| formula | symmetry | case | theory | result |
|---|---|---|---|---|
| BaCa4Cu2N4 | P4/ncc, #130 | - | DFT (r2SCAN) | mean phonon frequency (Ba) 82 cm-1; mean phonon frequency (Ca) 213 cm-1; mean phonon frequency (Cu) 178 cm-1; mean phonon frequency (N) 400 cm-1 |
| CaMgAsI | R-3m, #166 | with the lattice vectors of CaMgSbI | HSE06+D3 | lowest optical phonon at the zone centre (negative if imaginary) 35.34 cm⁻¹ |